Simulation summary

At the r²SCAN shifted to the HSE06 gap level, LiNbO3-type LiOsO3 [R3c] shows an ordinary index no at 589 nm (E ⊥ c) of 5.67 and a refractive index along the c axis at 589 nm of 6.57. At the r2SCAN level, orthorhombic lithium orthotitanate (Li₄TiO₄) [Cmcm] (evaluated at temperature T = 600 K) shows a Λ_median of heat-carrying phonons of 11 nm, a median group speed of heat-conducting phonon modes of 4.1 km/s and a median heat-carrier lifetime of 2.5 ps. At the r²SCAN+U level, Cs6Cr2O7 [P21/c] shows a phonon contribution to the Helmholtz free energy (T = 50 K) of 41 meV atom⁻¹, a phonon contribution to the Helmholtz free energy (T = 100 K) of 35 meV atom⁻¹, a phonon contribution to the Helmholtz free energy (T = 200 K) of 12 meV atom⁻¹, a phonon contribution to the Helmholtz free energy (T = 298 K) of -20 meV atom⁻¹, a phonon contribution to the Helmholtz free energy (T = 600 K) of -160 meV atom⁻¹ and a phonon contribution to the Helmholtz free energy (T = 1000 K) of -403 meV atom⁻¹. According to r2SCAN, cubic Ga₆MnTb₂ [Fm-3m] has an incompressibility of 84 GPa. At the r²SCAN + SOC level, holes in Cu2HgSnTe2S2 [C2] (remark: The undoped crystal's own electrons and holes change the coefficient by 10 μV/K or more up to 10¹⁹ per cm³ at 300 K, up to 10²⁰ at 600 K and up to 10²⁰ at 900 K, and the second set's often at heavier doping and lower temperature too. Those values, of which some even have their sign reversed, hang on the gap, and on giving electrons and holes the same relaxation time. r2SCAN usually makes a gap too narrow. HSE06 gives these bands a gap of 0.51 eV) shows a Seebeck coefficient α for a doping density of 1e+18/cm³ at 300 K of -43 uV/K, a Seebeck coefficient α for a doping density of 1e+19/cm³ at 300 K of 205 uV/K, a Seebeck coefficient α for a doping density of 1e+20/cm³ at 300 K of 135 uV/K and a Seebeck coefficient α for a doping density of 1e+21/cm³ at 300 K of 61 uV/K. According to r2SCAN, Ti5TaFe6 [Cmmm] has a Ti 3d contribution to N(EF) in states per eV per Ti atom of 0.30, a Ta 5d contribution to N(EF) in states per eV per Ta atom of 0.36 and a Fe 3d contribution to N(EF) in states per eV per Fe atom of 0.52. At the HSE06 level, the (101) surface of Ba8Sb4H2O [I4/mmm] (ending in Ba over Sb, Ba and H, from the bulk band edges) shows a surface electron affinity (EA) of 1.6 eV. At the HSE06 + SOC level, hole transport in CuAu-ordered copper indium telluride shows a (PF/τ)_max (300 K) of 5.1 ×10¹⁰ W/(m K² s), a (PF/τ)_max (600 K) of 16 ×10¹⁰ W/(m K² s) and a (PF/τ)_max (900 K) of 32 ×10¹⁰ W/(m K² s). At the HISS level, the (110) surface plane of tetragonal FePdPt₄ [P4/mmm] (3.9 Å thick layer) shows a net magnetic moment μ of 0.7 Bohr magnetons per atom. At the r2SCAN level, SrHg2CdF8 [I-4m2] shows a mh (∥ ab) of 4.8 m0 and an effective hole mass along the crystallographic c axis of 7.2 m0. At the r2SCAN level, tetragonal CuGaI₄ [I-4] shows a NLO coefficient d_powder of 20.6 pm/V, a maximum second-order NLO coefficient d for co-polarized fundamental and SH waves of 28.1 pm/V and a Miller δ of 0.356 pm/V. According to r2SCAN, orthorhombic CrS₃Sm [Pnma] (remark: 4f levels left out; 4f moments left out) has a band gap pressure coefficient of -5.8 meV/GPa, a calculated band gap volume deformation potential of 0.55 eV, a calculated dE_g^dir/d ln V of 0.55 eV, a d ln μ/d ln V of the magnetic moment μ of 0.31 and a hydrostatic bulk modulus of 94.7 GPa. According to HSE06, Si on Hf's site next to interstitial O in monoclinic HfO2 [P21/c] (remark: some electrons of Si_Hf–O_i(-4) may be the host's own; Si_Hf–O_i(-4) may not be converged) has a net magnetic moment of the defect with charge -4 of 0 Bohr magnetons. According to r²SCAN+D3(BJ), triclinic C₁₄H₂₂CuN₄ [P-1] (remark: doubtful) has a directional harmonic mean hole mass ⟨1/mh*⟩⁻¹ of 7.317 m0. According to r²SCAN+rVV10, amorphous Si79N21 at 2.382 g/cm³ (remark: a learned potential made the glass) has an elastic modulus of 130 GPa, an average CN of 3.74, an average bond length of 2.170 Å, an energy of formation of -0.145 eV/atom and a P of -2.6 GPa. According to r2SCAN, MgRhGa [P-62m] has a spectral reflectance R(λ) at 450 nm of 56 %, a spectral reflectance R(λ) at 550 nm of 65 %, a spectral reflectance R(λ) at 633 nm of 67 % and a spectral reflectance R(λ) at 650 nm of 67 %. At the PBEsol level, orthorhombic BiGeY [Cmcm] shows a lowest q = 0 optical phonon frequency ν_opt (minus sign if imaginary) of 58.11 cm-1. According to r²SCAN+rVV10, triclinic AuBiCl₆Na₂ [P1] has an effective electron mass at 6° to the [1−10] direction of 0.71 m0, an effective electron mass at 3° to the [110] direction of 1.4 m0 and an electron mass 6° off the ab-plane normal of 5.6 m0. According to PBE0, silicon incorporated on the aluminum sublattice neighboring a native nitrogen interstitial in 2H-aluminum nitride has a complex binding energy for (Si(Al)–Nᵢ)•• formed from Si(Al)• + Nᵢ• (energy cost of separating the pair) of -0.65 eV, a complex binding energy for (Si(Al)–Nᵢ)• formed from Si(Al)• + Nᵢ× (energy cost of separating the pair) of 0.27 eV and a complex binding energy for (Si(Al)–Nᵢ)× formed from Si(Al)• + Nᵢ′ (energy cost of separating the pair) of 1.24 eV. At the r2SCAN level, tetragonal PdSc₄Zr [P4/mmm] shows a shear elastic modulus of 34.6 GPa, a Young's modulus E of 89.5 GPa, a Poisson's ratio of 0.29, a density of 4.72 g/cm³, a hydrostatic bulk modulus of 71.7 GPa and an A^U of 0.52. At the r2SCAN level, monoclinic B₂Cu₃H₃O₁₅P₃ [Cc] shows a magnetization of 0.047 T. According to WC, trigonal CdPb₅SeTe₅ [P3m1] (remark: doubtful: it includes the strain energy of another functional's geometry) has an enthalpy of formation of -0.4 eV/atom. At the r2SCAN level, tetragonal CoPd₃ [P4/mmm] shows an unscreened Drude plasma frequency ħω_p of 6.56 eV, a smallest principal value of unscreened ħω_p of 5.54 eV, a lowest volume plasmon energy Ep of 7.95 eV, a plasmonic figure of merit −ε′/ε″ at 633 nm of 0.77, a solar absorptance αs (opaque) of 27 % and a T_lum (film thickness 10 nm) of 21 %. According to r²SCAN+rVV10 and r²SCAN, monoclinic Cl₅Pb₂Tl [P2₁/c] has an electron Fröhlich coupling constant of 4.52, an electron polaron stabilization energy of 110 meV, a hole Fröhlich coupling constant of 4.18, a binding energy of the hole polaron of 102 meV, a hole polaron effective mass of 2.8 m0 and an average ħω_LO of 23 meV. According to anisotropic Eliashberg theory in r²SCAN, Nb5Si3 [I4/mcm] (spin-orbit: if heavy) has an anisotropic Eliashberg Tc (r2SCAN, with any spin-orbit correction) of 0.0 K. At the r²SCAN+D3(BJ)-ATM level, cubic barium zirconate (shear strain of +1.5% between the [110] and [001] directions) shows an E(ε) − E(0) of 0.952 meV atom⁻¹ and a shear stress of 1.376 GPa. At the r²SCAN + SOC level, triclinic Ag₂BaGeSTe₃ [P1] (remark: The undoped crystal's own electrons and holes change the coefficient by 10 μV/K or more up to 10¹⁹ per cm³ at 600 K and up to 10¹⁹ at 900 K, and the second set's often at heavier doping and lower temperature too. Those values, of which some even have their sign reversed, hang on the gap, and on giving electrons and holes the same relaxation time. r2SCAN usually makes a gap too narrow. HSE06 gives these bands a gap of 0.65 eV) shows a S (undoped, third-best conducting axis, 300 K) of -176 uV/K, a S (undoped, third-best conducting axis, 600 K) of -112 uV/K and a S (undoped, third-best conducting axis, 900 K) of -77 uV/K. According to r2SCAN, trigonal F₆LiNaPt [P-31c] has a conduction-band effective mass of 11.00 m0. According to PBEsol, tetragonal BLaRh₂Ru [P4/mmm] (in the ScRuRh₂B lattice) has a c-axis resistivity scaling figure of merit (ρ0λ) of 8.168 10⁻¹⁶ Ω m². According to r2SCAN, phosphorus incorporated on the oxygen sublattice in orthorhombic FHMgO [Pnma] (1 of 8 replaced) has a net spin magnetization integrated over the cell of 1 Bohr magnetons. According to r²SCAN+rVV10, cubic GeLa₈Se₇ [Fm-3m] has a lanthanum 5d occupation number per atom of 2.1, a lanthanum 4f occupation number per atom of 0.2, a La 4f-band center vs. EF (occupied states) of -2.28 eV, a germanium 4s occupation number per atom of 1.3, a Ge 4s-band center vs. EF (occupied states) of -7.95 eV and a germanium 4p occupation number per atom of 3.0. At the r2SCAN level, LaRu2Zn2B [P4/mmm] shows a perceptual lightness L* of 74, an a* value of 0.00, a color parameter b* of 1 and a chroma (C*ab) of 1.